Simulation summary

compound	symmetry	case	method	remark	result
SrZnSi	P63/mmc	holes	r2SCAN + SOC	The undoped crystal's own electrons and holes change the coefficient by 10 μV/K or more up to 10²⁰ per cm³ at 300 K, up to 10²⁰ at 600 K and up to 10²¹ at 900 K, and the second set's often at heavier doping and lower temperature too. Those values, of which some even have their sign reversed, hang on the overlap, and on giving electrons and holes the same relaxation time. r2SCAN can close a real gap. HSE06 gives these bands no gap	Seebeck coefficient at 600 K and a carrier concentration of 1e+18 cm⁻³ -11 μV/K; Seebeck coefficient at 600 K and a carrier concentration of 1e+21 cm⁻³ 26 μV/K
ordered Ba1.5Sr0.5ZnWO6	R3m, #160	free carriers (electrons)	HSE06 + SOC	-	Seebeck coefficient at 600 K and a carrier concentration of 1e+18 cm⁻³ -746 μV/K; Seebeck coefficient at 600 K and a carrier concentration of 1e+19 cm⁻³ -548 μV/K; Seebeck coefficient at 600 K and a carrier concentration of 1e+20 cm⁻³ -350 μV/K; Seebeck coefficient at 600 K and a carrier concentration of 1e+21 cm⁻³ -160 μV/K
alpha-quartz GeO2	P3121	holes	HSE06 + SOC	The holes are so heavy that they may hop rather than move in bands, which the calculation assumes	Seebeck coefficient at 600 K and a carrier concentration of 1e+18 cm⁻³ 881 μV/K; Seebeck coefficient at 600 K and a carrier concentration of 1e+19 cm⁻³ 683 μV/K; Seebeck coefficient at 600 K and a carrier concentration of 1e+20 cm⁻³ 485 μV/K; Seebeck coefficient at 600 K and a carrier concentration of 1e+21 cm⁻³ 286 μV/K
KErO2	R-3m	electrons	HSE06	-	Seebeck coefficient at 600 K and a carrier concentration of 1e+18 cm⁻³ -642 μV/K; Seebeck coefficient at 600 K and a carrier concentration of 1e+19 cm⁻³ -445 μV/K; Seebeck coefficient at 600 K and a carrier concentration of 1e+20 cm⁻³ -252 μV/K; Seebeck coefficient at 600 K and a carrier concentration of 1e+21 cm⁻³ -92 μV/K
SrYAuSe3	P21/m	holes	HSE06 + SOC	-	Seebeck coefficient at 600 K and a carrier concentration of 1e+18 cm⁻³ 588 μV/K; Seebeck coefficient at 600 K and a carrier concentration of 1e+19 cm⁻³ 390 μV/K; Seebeck coefficient at 600 K and a carrier concentration of 1e+20 cm⁻³ 199 μV/K; Seebeck coefficient at 600 K and a carrier concentration of 1e+21 cm⁻³ 30 μV/K
Bi2Ge2O7	C2/m	electrons	r2SCAN + SOC	-	Seebeck coefficient at 600 K and a carrier concentration of 1e+18 cm⁻³ -517 μV/K; Seebeck coefficient at 600 K and a carrier concentration of 1e+19 cm⁻³ -321 μV/K; Seebeck coefficient at 600 K and a carrier concentration of 1e+20 cm⁻³ -143 μV/K; Seebeck coefficient at 600 K and a carrier concentration of 1e+21 cm⁻³ -42 μV/K
RbSnIO6	P6_322, #182	p-type carriers	r2SCAN + SOC	The holes are so heavy that they may hop rather than move in bands, which the calculation assumes	Seebeck coefficient at 600 K and a carrier concentration of 1e+18 cm⁻³ 815 μV/K; Seebeck coefficient at 600 K and a carrier concentration of 1e+19 cm⁻³ 617 μV/K; Seebeck coefficient at 600 K and a carrier concentration of 1e+20 cm⁻³ 419 μV/K; Seebeck coefficient at 600 K and a carrier concentration of 1e+21 cm⁻³ 222 μV/K
ordered Ba0.5Ca0.5Al2O4	P-31m, #162	free carriers (electrons)	HSE06 + SOC	-	Seebeck coefficient at 600 K and a carrier concentration of 1e+18 cm⁻³ -465 μV/K; Seebeck coefficient at 600 K and a carrier concentration of 1e+19 cm⁻³ -270 μV/K; Seebeck coefficient at 600 K and a carrier concentration of 1e+20 cm⁻³ -103 μV/K
YAlO3	R-3c	holes	r2SCAN + SOC	-	Seebeck coefficient at 600 K and a carrier concentration of 1e+18 cm⁻³ 734 μV/K; Seebeck coefficient at 600 K and a carrier concentration of 1e+19 cm⁻³ 536 μV/K; Seebeck coefficient at 600 K and a carrier concentration of 1e+20 cm⁻³ 345 μV/K; Seebeck coefficient at 600 K and a carrier concentration of 1e+21 cm⁻³ 190 μV/K
Sb2Se2S	R-3m, #166	free carriers (electrons)	r2SCAN + SOC	The undoped crystal's own electrons and holes change the coefficient by 10 μV/K or more up to 10¹⁸ per cm³ at 300 K, up to 10¹⁹ at 600 K and up to 10¹⁹ at 900 K, and the second set's often at heavier doping and lower temperature too. Those values, of which some even have their sign reversed, hang on the gap, and on giving electrons and holes the same relaxation time. r2SCAN usually makes a gap too narrow. HSE06 gives these bands a gap of 0.18 eV	Seebeck coefficient at 600 K and a carrier concentration of 1e+19 cm⁻³ -153 μV/K; Seebeck coefficient at 600 K and a carrier concentration of 1e+20 cm⁻³ -94 μV/K
Cu3AsSe3S	Cm, #8	free carriers (electrons)	r2SCAN + SOC	The undoped crystal's own electrons and holes change the coefficient by 10 μV/K or more up to 10²¹ per cm³ at 300 K, up to 10²¹ at 600 K and up to 10²¹ at 900 K, and the second set's often at heavier doping and lower temperature too. Those values, of which some even have their sign reversed, hang on the overlap, and on giving electrons and holes the same relaxation time. r2SCAN can close a real gap. HSE06 gives these bands no gap	Seebeck coefficient at 600 K and a carrier concentration of 1e+18 cm⁻³ 40 μV/K; Seebeck coefficient at 600 K and a carrier concentration of 1e+19 cm⁻³ 40 μV/K; Seebeck coefficient at 600 K and a carrier concentration of 1e+20 cm⁻³ 37 μV/K; Seebeck coefficient at 600 K and a carrier concentration of 1e+21 cm⁻³ -4 μV/K
Ba2Mg(BO3)2	R-3m, #166	p-type carriers	HSE06 + SOC	-	Seebeck coefficient at 600 K and a carrier concentration of 1e+18 cm⁻³ 667 μV/K; Seebeck coefficient at 600 K and a carrier concentration of 1e+19 cm⁻³ 469 μV/K; Seebeck coefficient at 600 K and a carrier concentration of 1e+20 cm⁻³ 275 μV/K; Seebeck coefficient at 600 K and a carrier concentration of 1e+21 cm⁻³ 113 μV/K
Ba2MgAsP	Cmc2_1, #36	p-type carriers	HSE06 + SOC	-	Seebeck coefficient at 600 K and a carrier concentration of 1e+18 cm⁻³ 566 μV/K; Seebeck coefficient at 600 K and a carrier concentration of 1e+19 cm⁻³ 370 μV/K; Seebeck coefficient at 600 K and a carrier concentration of 1e+20 cm⁻³ 191 μV/K; Seebeck coefficient at 600 K and a carrier concentration of 1e+21 cm⁻³ 66 μV/K
CaO2	C2/c, #15	p-type carriers	r2SCAN + SOC	-	Seebeck coefficient at 600 K and a carrier concentration of 1e+18 cm⁻³ 663 μV/K; Seebeck coefficient at 600 K and a carrier concentration of 1e+19 cm⁻³ 465 μV/K; Seebeck coefficient at 600 K and a carrier concentration of 1e+20 cm⁻³ 272 μV/K; Seebeck coefficient at 600 K and a carrier concentration of 1e+21 cm⁻³ 121 μV/K
AuF	P2_1/m, #11	p-type carriers	r2SCAN + SOC	The undoped crystal's own electrons and holes change the coefficient by 10 μV/K or more up to 10²⁰ per cm³ at 300 K, up to 10²⁰ at 600 K and up to 10²⁰ at 900 K, and the second set's often at heavier doping and lower temperature too. Those values hang on the overlap, and on giving electrons and holes the same relaxation time. r2SCAN can close a real gap. HSE06 gives these bands a gap of 0.23 eV	Seebeck coefficient at 600 K and a carrier concentration of 1e+18 cm⁻³ 15 μV/K; Seebeck coefficient at 600 K and a carrier concentration of 1e+19 cm⁻³ 17 μV/K; Seebeck coefficient at 600 K and a carrier concentration of 1e+20 cm⁻³ 36 μV/K; Seebeck coefficient at 600 K and a carrier concentration of 1e+21 cm⁻³ 25 μV/K
tetragonal Lu2Ge2O7	-	free carriers (electrons)	r2SCAN + SOC	-	Seebeck coefficient at 600 K and a carrier concentration of 1e+18 cm⁻³ -472 μV/K; Seebeck coefficient at 600 K and a carrier concentration of 1e+19 cm⁻³ -277 μV/K; Seebeck coefficient at 600 K and a carrier concentration of 1e+20 cm⁻³ -110 μV/K
LaScS3	Pnma	electrons	r2SCAN + SOC	-	Seebeck coefficient at 600 K and a carrier concentration of 1e+18 cm⁻³ -710 μV/K; Seebeck coefficient at 600 K and a carrier concentration of 1e+19 cm⁻³ -513 μV/K; Seebeck coefficient at 600 K and a carrier concentration of 1e+20 cm⁻³ -320 μV/K; Seebeck coefficient at 600 K and a carrier concentration of 1e+21 cm⁻³ -147 μV/K
BaBiO(AsO4)	P-1, #2	free carriers (electrons)	r2SCAN + SOC	-	Seebeck coefficient at 600 K and a carrier concentration of 1e+18 cm⁻³ -682 μV/K; Seebeck coefficient at 600 K and a carrier concentration of 1e+19 cm⁻³ -484 μV/K; Seebeck coefficient at 600 K and a carrier concentration of 1e+20 cm⁻³ -290 μV/K; Seebeck coefficient at 600 K and a carrier concentration of 1e+21 cm⁻³ -112 μV/K
β-NaFeO2-type LiGaS2	-	p-type carriers	HSE06 + SOC	-	Seebeck coefficient at 600 K and a carrier concentration of 1e+18 cm⁻³ 651 μV/K; Seebeck coefficient at 600 K and a carrier concentration of 1e+19 cm⁻³ 454 μV/K; Seebeck coefficient at 600 K and a carrier concentration of 1e+20 cm⁻³ 266 μV/K; Seebeck coefficient at 600 K and a carrier concentration of 1e+21 cm⁻³ 118 μV/K
Na4SiO4	P-1	holes	r2SCAN + SOC	The holes are so heavy that they may hop rather than move in bands, which the calculation assumes	Seebeck coefficient at 600 K and a carrier concentration of 1e+18 cm⁻³ 888 μV/K; Seebeck coefficient at 600 K and a carrier concentration of 1e+19 cm⁻³ 690 μV/K; Seebeck coefficient at 600 K and a carrier concentration of 1e+20 cm⁻³ 492 μV/K; Seebeck coefficient at 600 K and a carrier concentration of 1e+21 cm⁻³ 296 μV/K
CaAs	P-62m, #189	p-type carriers	HSE06 + SOC	-	Seebeck coefficient at 600 K and a carrier concentration of 1e+18 cm⁻³ -157 μV/K; Seebeck coefficient at 600 K and a carrier concentration of 1e+19 cm⁻³ 210 μV/K; Seebeck coefficient at 600 K and a carrier concentration of 1e+20 cm⁻³ 137 μV/K; Seebeck coefficient at 600 K and a carrier concentration of 1e+21 cm⁻³ 54 μV/K
IrP2	P21/c	holes	r2SCAN + SOC	The undoped crystal's own electrons and holes change the coefficient by 10 μV/K or more up to 10¹⁹ per cm³ at 900 K, and the second set's often at heavier doping and lower temperature too. Those values hang on the gap, and on giving electrons and holes the same relaxation time. r2SCAN usually makes a gap too narrow. HSE06 gives these bands a gap of 1.17 eV	Seebeck coefficient at 600 K and a carrier concentration of 1e+18 cm⁻³ 624 μV/K; Seebeck coefficient at 600 K and a carrier concentration of 1e+19 cm⁻³ 432 μV/K; Seebeck coefficient at 600 K and a carrier concentration of 1e+20 cm⁻³ 250 μV/K; Seebeck coefficient at 600 K and a carrier concentration of 1e+21 cm⁻³ 104 μV/K
LaGaTeO6	P-31c	holes	r2SCAN + SOC	-	Seebeck coefficient at 600 K and a carrier concentration of 1e+18 cm⁻³ 830 μV/K; Seebeck coefficient at 600 K and a carrier concentration of 1e+19 cm⁻³ 632 μV/K; Seebeck coefficient at 600 K and a carrier concentration of 1e+20 cm⁻³ 434 μV/K; Seebeck coefficient at 600 K and a carrier concentration of 1e+21 cm⁻³ 237 μV/K
KSb(PO4)2	R-3, #148	free carriers (electrons)	r2SCAN + SOC	-	Seebeck coefficient at 600 K and a carrier concentration of 1e+18 cm⁻³ -585 μV/K; Seebeck coefficient at 600 K and a carrier concentration of 1e+19 cm⁻³ -388 μV/K; Seebeck coefficient at 600 K and a carrier concentration of 1e+20 cm⁻³ -199 μV/K; Seebeck coefficient at 600 K and a carrier concentration of 1e+21 cm⁻³ -49 μV/K
La2Pt2O7	Fd-3m, #227	free carriers (electrons)	r2SCAN + SOC	The undoped crystal's own electrons and holes change the coefficient by 10 μV/K or more up to 10¹⁸ per cm³ at 900 K, and the second set's often at heavier doping and lower temperature too. Those values hang on the gap, and on giving electrons and holes the same relaxation time. r2SCAN usually makes a gap too narrow. HSE06 gives these bands a gap of 2.43 eV	Seebeck coefficient at 600 K and a carrier concentration of 1e+18 cm⁻³ -650 μV/K; Seebeck coefficient at 600 K and a carrier concentration of 1e+19 cm⁻³ -452 μV/K; Seebeck coefficient at 600 K and a carrier concentration of 1e+20 cm⁻³ -259 μV/K; Seebeck coefficient at 600 K and a carrier concentration of 1e+21 cm⁻³ -96 μV/K
AgIr(SO4)2	C2/m, #12	free carriers (electrons)	HSE06 + SOC	-	Seebeck coefficient at 600 K and a carrier concentration of 1e+18 cm⁻³ -783 μV/K; Seebeck coefficient at 600 K and a carrier concentration of 1e+19 cm⁻³ -585 μV/K; Seebeck coefficient at 600 K and a carrier concentration of 1e+20 cm⁻³ -386 μV/K; Seebeck coefficient at 600 K and a carrier concentration of 1e+21 cm⁻³ -185 μV/K
rhombohedral B4C	-	free carriers (electrons)	r2SCAN + SOC	-	Seebeck coefficient at 600 K and a carrier concentration of 1e+18 cm⁻³ -753 μV/K; Seebeck coefficient at 600 K and a carrier concentration of 1e+19 cm⁻³ -555 μV/K; Seebeck coefficient at 600 K and a carrier concentration of 1e+20 cm⁻³ -358 μV/K; Seebeck coefficient at 600 K and a carrier concentration of 1e+21 cm⁻³ -169 μV/K
Aurivillius-phase BaBi2Ta2O9	I4/mmm, #139	free carriers (electrons)	HSE06 + SOC	-	Seebeck coefficient at 600 K and a carrier concentration of 1e+18 cm⁻³ -625 μV/K; Seebeck coefficient at 600 K and a carrier concentration of 1e+19 cm⁻³ -428 μV/K; Seebeck coefficient at 600 K and a carrier concentration of 1e+20 cm⁻³ -234 μV/K; Seebeck coefficient at 600 K and a carrier concentration of 1e+21 cm⁻³ -57 μV/K
Na2S4O6·2H2O	C2, #5	free carriers (electrons)	HSE06 + SOC	-	Seebeck coefficient at 600 K and a carrier concentration of 1e+18 cm⁻³ -717 μV/K; Seebeck coefficient at 600 K and a carrier concentration of 1e+19 cm⁻³ -518 μV/K; Seebeck coefficient at 600 K and a carrier concentration of 1e+20 cm⁻³ -319 μV/K; Seebeck coefficient at 600 K and a carrier concentration of 1e+21 cm⁻³ -106 μV/K
CaAgP	P-62m, #189	p-type carriers	r2SCAN + SOC	The undoped crystal's own electrons and holes change the coefficient by 10 μV/K or more up to 10¹⁸ per cm³ at 300 K, up to 10¹⁹ at 600 K and up to 10¹⁹ at 900 K, and the second set's often at heavier doping and lower temperature too. Those values hang on the gap, and on giving electrons and holes the same relaxation time. r2SCAN usually makes a gap too narrow. HSE06 gives these bands a gap of 0.18 eV	Seebeck coefficient at 600 K and a carrier concentration of 1e+18 cm⁻³ 28 μV/K; Seebeck coefficient at 600 K and a carrier concentration of 1e+19 cm⁻³ 99 μV/K; Seebeck coefficient at 600 K and a carrier concentration of 1e+20 cm⁻³ 70 μV/K
Bi2TeO6	P2_1/c, #14	p-type carriers	r2SCAN + SOC	The holes are so heavy that they may hop rather than move in bands, which the calculation assumes	Seebeck coefficient at 600 K and a carrier concentration of 1e+18 cm⁻³ 854 μV/K; Seebeck coefficient at 600 K and a carrier concentration of 1e+19 cm⁻³ 655 μV/K; Seebeck coefficient at 600 K and a carrier concentration of 1e+20 cm⁻³ 457 μV/K; Seebeck coefficient at 600 K and a carrier concentration of 1e+21 cm⁻³ 258 μV/K
ErBi2O4I	P4/mmm, #123	p-type carriers	r2SCAN + SOC	-	Seebeck coefficient at 600 K and a carrier concentration of 1e+18 cm⁻³ 680 μV/K; Seebeck coefficient at 600 K and a carrier concentration of 1e+19 cm⁻³ 482 μV/K; Seebeck coefficient at 600 K and a carrier concentration of 1e+20 cm⁻³ 285 μV/K; Seebeck coefficient at 600 K and a carrier concentration of 1e+21 cm⁻³ 106 μV/K